First-principles data

monoclinic Ga4S3Te3 (#8) | LDA | unit-cell volume: 478.3 Å³ | number of atoms in the cell: 20
cubic ZrMnCoPt (#216) | r2SCAN | volume of the unit cell (16 atoms): 254.7 Å³
rhombohedral BaPdGe2 (#166) | MACE-MPA-0 (machine-learned potential) | volume of the conventional unit cell (hexagonal axes, Z = 3): 293.5 Å³ | volume per atom: 24.46 Å³
tetragonal Be2ZrSiN4 (#121) | r2SCAN | unit cell volume (Z = 2): 153.0 Å³
rhombohedral NaAcS2 (#166) | r2SCAN | unit cell volume (hexagonal axes): 329.8 Å³ | number of atoms in the cell: 12
tetragonal SrTa3O4 (#99) | r2SCAN | unit cell volume (Z = 7): 762.2 Å³
trigonal CoNi2BeSi2 (#164) | r2SCAN | unit cell volume: 60.42 Å³ | number of atoms in the cell: 6
trigonal InGa2Al3P6 (#156) | r2SCAN | volume of the conventional unit cell (12 atoms): 255.3 Å³
tetragonal BaBeGeO4 (#82) | r2SCAN | unit cell volume: 204.3 Å³ | number of formula units Z: 2
tetragonal Sr2GaTaO6 (#87) | r2SCAN | volume of the conventional unit cell: 245.2 Å³ | number of atoms in the cell: 20 | volume per atom: 12.26 Å³
orthorhombic Zr2NbO6 (#71) | SevenNet-0 (machine-learned potential) | cell volume V: 199.9 Å³ | number of atoms in the cell: 18 | volume per atom: 11.10 Å³
rhombohedral PbAl2ZrO6 (#155) | PBE | unit cell volume (hexagonal axes, 30 atoms): 324.1 Å³